[r2SCAN] Ni12Al3Sb (space group P4/mmm): cell volume = 181.8 Å³, number of formula units Z = 1
[r2SCAN+rVV10] 6R-CaGe2 (space group R-3m): cell volume (hexagonal axes, Z = 6) = 415.8 Å³